| Crystal | Space group | System | Functional | Result |
|---|---|---|---|---|
| α-selenium(I) bromide | - | - | r2SCAN+rVV10 | electric field gradient V_zz at the Br site 70.66 10²¹ V/m²; bromine quadrupole asymmetry parameter 0.07; nuclear quadrupole resonance frequency of ⁷⁹Br 263.9 MHz; ⁷⁹Br nuclear quadrupole coupling constant 527.4 MHz |
| vacancy-ordered double perovskite rubidium hexabromopalladate(IV) | Fm-3m | - | r2SCAN+rVV10 | electric field gradient V_zz at the Br site 55.15 10²¹ V/m²; bromine quadrupole asymmetry parameter 0.00; nuclear quadrupole resonance frequency of ⁷⁹Br 205.82 MHz; ⁷⁹Br nuclear quadrupole coupling constant 411.63 MHz |
| Au1 Br4 Cu1 | I-4 | element: Br | r2SCAN+rVV10 with spin-orbit coupling | electric field gradient V_zz at the Br site 50.41 10²¹ V/m²; bromine quadrupole asymmetry parameter 0.61; ⁷⁹Br nuclear quadrupole coupling constant 376.3 MHz; nuclear quadrupole resonance frequency of ⁷⁹Br 199.6 MHz |
| CuBr2 | C2/m | - | r2SCAN+rVV10 | electric field gradient V_zz at the Br site -25.75 10²¹ V/m²; bromine quadrupole asymmetry parameter 0.20; nuclear quadrupole resonance frequency of ⁷⁹Br 96.8 MHz; ⁷⁹Br nuclear quadrupole coupling constant 192.2 MHz |